First-principles data

ScCrIr4Ga2 (P4/mmm); r2SCAN meta-GGA; net moment per formula unit 0.00 μB
SrSc2Se4 (Pnma); r²SCAN+rVV10; magnetic moment 0.00 μB per formula unit